Simulation summary

| Formula | Symmetry | System | Theory | Remark | Result |
|---|---|---|---|---|---|
| C4F12P2 | P-1, No. 2 | - | PBEsol+D3(BJ) | - | theoretical smallest direct gap 4.020 eV |
| melt-quenched amorphous Hf17.9Al10.6Zr8O55.3N8.3 | - | - | DFT-r2SCAN | a learned potential made the glass | static dielectric constant 20.610 |
| D022 TaPd3 | I4/mmm | - | DFT-r2SCAN | - | superconducting temperature at other mu star (0.10) 0.00 K; superconducting temperature at other mu star (0.16) 0.00 K |
| double perovskite NaLa2IrO6 | - | (001) slab, terminated by 0.5 O (out of 2 O), with LaO, LaO, 2 O, NaIr, 2 O, LaO, LaO, 2 O and NaIr beneath and, on the other side, terminated by 1.5 O (out of 2 O), with NaIr beneath | DFT-r2SCAN | - | mean surface energy 1.25 J/m²; empty surface states below conduction bottom 0.23 eV; mean tensile surface stress averaged over directions -0.3 N/m |
| HfI3 | P63/mcm, No. 193 | - | PBEsol + SOC | - | electron phonon coupling lambda 0.44; three lowest branches share of lambda 17 %; superconducting temperature 0.23 K; superconducting temperature anisotropic 0.37 K; superconducting temperature by McMillan's formula 0.26 K; superconducting temperature by Allen and Dynes formula 0.27 K |
| TiNi3Pt4 | I4/mmm, No. 139 | - | DFT-r2SCAN | - | reflectance (450 nm) 65 %; reflectance (550 nm) 61 %; reflectance (633 nm) 63 %; reflectance (650 nm) 63 % |
| Cs2LiEuCl6 | Fm-3m, No. 225 | - | r²SCAN+rVV10 | - | other spins edge below the valence band top 0.17 eV; other spins edge above the conduction band bottom 4.07 eV |
| IrSb2 | P21/c | holes | r²SCAN + SOC | The undoped crystal's own electrons and holes change the coefficient by 10 μV/K or more up to 10¹⁸ per cm³ at 600 K and up to 10¹⁹ at 900 K, and the second set's often at heavier doping and lower temperature too. Those values hang on the gap, and on giving electrons and holes the same relaxation time. HSE06 gives these bands a gap of 0.81 eV | Seebeck coefficient at 300 K (doping 1e+18 per cm³) 535 μV/K; Seebeck coefficient at 300 K (doping 1e+19 per cm³) 338 μV/K; Seebeck coefficient at 300 K (doping 1e+20 per cm³) 152 μV/K; Seebeck coefficient at 300 K (doping 1e+21 per cm³) 46 μV/K |
| Sc4AsTe3 | I4/mmm, No. 139 | phosphorus substitutional on tellurium (site 1 of 2), 1 in 12 | DFT-r2SCAN | - | substitution energy -0.66 eV |
| LiBeN | P21/c, No. 14 | copper substitutional on beryllium | DFT-HSE06 | - | transition level above valence band (+1/0) 0.34 eV; transition level below conduction band (+1/0) 3.55 eV; transition level above valence band (0/-1) 1.98 eV; transition level below conduction band (0/-1) 1.92 eV |
| In2ZrF6 | C2/m, No. 12 | -2% uniaxial strain along [100] | DFT-r2SCAN | - | lattice constant a 6.733 Å; lattice constant b 7.623 Å; mean distance to the nearest neighbour 2.120 Å; shortest distance from In to its first shell of neighbours 2.490 Å; longest distance from In to its first shell of neighbours 2.563 Å |
| EuGaSnH | P3m1, No. 156 | - | DFT-HSE06 | - | theoretical band gap 0.41 eV |
| KNa2CeI6 | R3 | - | r²SCAN+U | - | energy above hull 21 meV/atom; density 3.78 g/cm³ |
| Sc4Ag3Ga | P4/mmm, No. 123 | - | DFT-PBEsol | - | density 6.24 g/cm³; energy above competing phases 8 meV/atom; states at Fermi level 0.80 per eV per atom |
| Lu5Zr3Ni16As12 | P-62m | - | DFT-r2SCAN | - | mean Bader charge (Lu) 1.72 e; mean Bader charge (Zr) 1.63 e; mean Bader charge (Ni) -0.18 e; mean Bader charge (As) -0.89 e |
| CaMn2O4 marokite | - | - | DFT-HSE06 | in its own antiferromagnetic order | net moment 0.00 μB per atom |
| CuInxB1−xSe2 (x = 0.5) | I-42d, No. 122 | random-alloy phase | DFT-HSE06 | - | theoretical band gap with spin-orbit coupling 1.43 eV |
| Cr3Au5 | Cmmm | - | DFT-HSE06 | not the ground state | density of states within about 0.2 eV of the Fermi level 0.281 states/eV per atom; spin polarisation near the Fermi level -2.63 %; largest spin moment on one atom 4.186 μB |
| ordered Cs0.375Rb0.5K0.125F | R-3m, No. 166 | - | r²SCAN + SOC | - | valence spin splitting 0.00 meV; valence spin splitting coefficient α 0.00 eV Å; conduction spin splitting 0.00 meV; conduction spin splitting coefficient α 0.00 eV Å |
| tetragonal W2B(211) covered by hexagonal SrPd5(0001) | - | - | r²SCAN+rVV10 | - | work of separation 4.57 J/m²; shortest distance across 2.10 Å; contact potential 0.201 eV |
| ordered Mg0.75Zn0.25Se0.25Te0.75 | Cm, No. 8 | -0.75% biaxial strain in the (100) plane | DFT-HSE06 | - | lowest optical phonon at the zone centre (negative if imaginary) 42.28 cm⁻¹ |
| CuScSeS | C2/m, No. 12 | - | DFT-r2SCAN | - | volume 19.6 Å³ per atom |
| ordered In0.75Al0.25Sb | I-42m, No. 121 | p-type conduction | HSE06 + SOC | - | Seebeck coefficient at 900 K (doping 1e+18 per cm³) 424 μV/K; Seebeck coefficient at 900 K (doping 1e+19 per cm³) 369 μV/K; Seebeck coefficient at 900 K (doping 1e+20 per cm³) 189 μV/K; Seebeck coefficient at 900 K (doping 1e+21 per cm³) 75 μV/K |
| CH4LiN3 | P21/c, No. 14 | - | DFT-HSE06 | - | electronic permittivity 2.77; refractive index 1.66; birefringence 0.098; reflectance below the gap 0.062; electronic polarisability 6.19 Å³ per formula unit |
| LaNbS4 | C2/c, No. 15 | - | MACE-MPA-0 (machine-learned potential) | - | lowest optical phonon at the zone centre (negative if imaginary) 59.36 cm⁻¹ |
| LaIn2Al | P4/mmm, No. 123 | - | DFT-r2SCAN | - | permittivity at 633 nm (ε1) -20; permittivity at 633 nm (ε2) 28 |
| Ca3ZrRh4 | P4/mmm, No. 123 | - | DFT-r2SCAN | - | permittivity at 633 nm (ε1) -6.0; permittivity at 633 nm (ε2) 11 |
| CaPb2SnSe4 | P2/m, No. 10 | Mössbauer signal from 119Sn nuclei | r²SCAN+rVV10 | - | isomer shift against CaSnO3 or SnO2 (Sn) 3.79 mm/s; quadrupole splitting (Sn) -0.05 mm/s; field gradient Vzz (Sn) 0.63 ×10²¹ V/m²; field gradient's asymmetry (Sn) 0.14 |
| HfNb3Zn8 | P3m1, No. 156 | - | DFT-r2SCAN | metallic, and in good metals electrons carry most of the heat | bulk over shear modulus 1.71; longitudinal sound speed 5.34 km/s; transverse sound speed 3.06 km/s; mean sound speed 3.40 km/s; Debye temperature 409 K; minimum lattice thermal conductivity 1.0 W/(m K) |
| SrSiN2 | P21/c, No. 14 | silicon interstitial | r²SCAN with HSE06 band edges | further charges may be stable | zero phonon line (electron capture at charge +2) 2.13 eV; relaxation energy (electron capture at charge +2) 1.59 eV; mean phonon energy (electron capture at charge +2) 33 meV; lower bound on the Huang Rhys factor (electron capture at charge +2) 48.4; classical barrier to nonradiative capture (electron capture at charge +2) 0.05 eV |
| Cr4WF12 | I4/mmm, No. 139 | - | r²SCAN+U | - | mean Bader charge (Cr) 1.63 e; mean Bader charge (W) 2.72 e; mean Bader charge (F) -0.77 e |
| orthorhombic Si2N2O(100) grown on rhombohedral MgB9N(0001) | - | - | r²SCAN+rVV10 with HSE06 band edges | - | valence offset (film less substrate) -2.00 eV; conduction offset (film less substrate) 2.30 eV |